{"formula": "Ru5V2W", "sg": "Fmm2", "xc": "PET-OMAD-S (machine-learned potential)", "remark": "without LO-TO splitting", "highest optical phonon frequency at Γ [1/cm]": 288}
{"formula": "C2H7N3O2", "sg": "P-1", "xc": "r2SCAN+D3(BJ)", "remark": "without LO-TO splitting", "highest optical phonon frequency at Γ [1/cm]": 3302}
{"formula": "NaAgAl2S4", "sg": "I-4", "xc": "r2SCAN", "remark": "without LO-TO splitting", "highest optical phonon frequency at Γ [1/cm]": 446}
{"formula": "CrPdAgO4", "sg": "Imma", "xc": "r2SCAN+U", "remark": "without LO-TO splitting", "highest optical phonon frequency at Γ [1/cm]": 607}
{"formula": "Pb6S5Se", "sg": "P-3m1", "xc": "PBEsol", "remark": "without LO-TO splitting", "highest optical phonon frequency at Γ [1/cm]": 230}
{"formula": "VLa4OSe6", "sg": "P63mc", "xc": "r2SCAN", "remark": "without LO-TO splitting", "highest optical phonon frequency at Γ [1/cm]": 342}
{"formula": "HfTeH2", "sg": "R3m", "xc": "rev-vdW-DF2", "remark": "without LO-TO splitting", "highest optical phonon frequency at Γ [1/cm]": 1276}
{"formula": "GaCuAu4", "sg": "Cmmm", "xc": "PBEsol", "remark": "without LO-TO splitting", "highest optical phonon frequency at Γ [1/cm]": 182}